First-principles data

According to r²SCAN+rVV10, Ga2SrSe4 (I422, no. 97) has a bandgap pressure coefficient α_P of -19.3 meV/GPa, a computed change in band gap per unit volumetric strain of 0.68 eV, a computed direct band gap deformation potential ∂E_g,dir/∂ln V of 0.16 eV and a bulk modulus of 35.3 GPa.

At the r2SCAN level, 1212-type Cu2PrBa2TlO7 (remark: 4f levels left out; 4f moments left out) shows a bandgap pressure coefficient α_P of 1.8 meV/GPa, a computed change in band gap per unit volumetric strain of -0.19 eV, a computed direct band gap deformation potential ∂E_g,dir/∂ln V of -2.84 eV, a logarithmic derivative of the magnetic moment with respect to volume of 0.09 and a bulk modulus of 111 GPa.

At the r²SCAN+rVV10 level, BiSrBS4 (C2/m, no. 12) shows a bandgap pressure coefficient α_P of -113 meV/GPa, a computed change in band gap per unit volumetric strain of 3.69 eV, a computed direct band gap deformation potential ∂E_g,dir/∂ln V of 2.90 eV and a bulk modulus of 32.6 GPa.

At the r²SCAN+U level, VBaOF4 (Pca2_1, no. 29) shows a bandgap pressure coefficient α_P of -13.0 meV/GPa, a computed change in band gap per unit volumetric strain of 0.71 eV, a computed direct band gap deformation potential ∂E_g,dir/∂ln V of 0.52 eV, a logarithmic derivative of the magnetic moment with respect to volume of 0.19 and a bulk modulus of 55.0 GPa.

According to r2SCAN, V2GdK2RbO8 (P-3m1, no. 164) has a bandgap pressure coefficient α_P of 6.7 meV/GPa, a computed change in band gap per unit volumetric strain of -0.32 eV, a computed direct band gap deformation potential ∂E_g,dir/∂ln V of 0.09 eV, a logarithmic derivative of the magnetic moment with respect to volume of 0.01 and a bulk modulus of 47.8 GPa.

At the r²SCAN+rVV10 level, C12H8O4Pb (C2/c, no. 15) shows a bandgap pressure coefficient α_P of -91.1 meV/GPa, a computed change in band gap per unit volumetric strain of 1.70 eV, a computed direct band gap deformation potential ∂E_g,dir/∂ln V of 1.61 eV and a bulk modulus of 18.7 GPa.

According to r²SCAN+rVV10, V2Se3 (C2/m, no. 12) has a bandgap pressure coefficient α_P of -41.6 meV/GPa, a computed change in band gap per unit volumetric strain of 1.30 eV, a computed direct band gap deformation potential ∂E_g,dir/∂ln V of 0.59 eV, a logarithmic derivative of the magnetic moment with respect to volume of 1.22 and a bulk modulus of 31.3 GPa.

At the r²SCAN+rVV10 level, Ba2ZnP2 (Cmc21) shows a bandgap pressure coefficient α_P of -2.9 meV/GPa, a computed change in band gap per unit volumetric strain of 0.11 eV, a computed direct band gap deformation potential ∂E_g,dir/∂ln V of -1.13 eV and a bulk modulus of 39.1 GPa.

At the r²SCAN+U level, Fe4YBaO7 (P2_1, no. 4) shows a bandgap pressure coefficient α_P of -14.9 meV/GPa, a computed change in band gap per unit volumetric strain of 1.71 eV, a computed direct band gap deformation potential ∂E_g,dir/∂ln V of 1.21 eV, a logarithmic derivative of the magnetic moment with respect to volume of 0.11 and a bulk modulus of 115 GPa.

At the r2SCAN level, WO3 (R-3c, no. 167) shows a bandgap pressure coefficient α_P of 138 meV/GPa, a computed change in band gap per unit volumetric strain of -6.27 eV, a computed direct band gap deformation potential ∂E_g,dir/∂ln V of -6.27 eV and a bulk modulus of 45.5 GPa. Measurements on WO3 (P21/c) find a bulk modulus of 27 GPa.

At the r2SCAN level, Ga3K2 (I4/mmm, no. 139) shows a bandgap pressure coefficient α_P of 13.2 meV/GPa, a computed change in band gap per unit volumetric strain of -0.33 eV, a computed direct band gap deformation potential ∂E_g,dir/∂ln V of -0.81 eV and a bulk modulus of 25.2 GPa.

According to r²SCAN+rVV10, In2Ag2Te3Se (C2, no. 5) has a bandgap pressure coefficient α_P of 43.3 meV/GPa, a computed change in band gap per unit volumetric strain of -2.01 eV, a computed direct band gap deformation potential ∂E_g,dir/∂ln V of -2.01 eV and a bulk modulus of 46.4 GPa.